Calculated properties

Task: estimate the r2SCAN result for IrPt4 (I4/m, tetragonal) (-1% uniaxial strain along [110]).
Answer: lattice constant c 3.935 Å, theoretical density 21.51 g/cm³, average nearest-neighbour interatomic distance 2.737 Å, shortest Pt nearest-neighbour distance 2.734 Å, maximum first-shell bond length around platinum 2.806 Å and mean transverse strain ε_trans 0.371 %

Q: What does HSE06 give for CaNiF6 (R-3, rhombohedral) (+2.4% biaxial strain in the (11-20) plane)?
A: The lattice constant c is 14.32 Å, the theoretical density is 3.120 g/cm³, the average nearest-neighbour interatomic distance is 1.836 Å, the shortest Ca nearest-neighbour distance is 2.291 Å, the maximum first-shell bond length around calcium is 2.312 Å and the lattice strain Δd/d0 of the (11-20) planes is -0.957 %.

Task: estimate the r2SCAN result for Ti2Nb2B3 (R-3m) (remark: doubtful: two programs disagree under PBEsol).
Answer: lattice constant c 30.01 Å